Computed values

Formula  Symmetry  Theory  Magnetic moment [μB/formula unit]
Mn$_{3}$FeCo$_{4}$  P4/mmm  TASK  19.41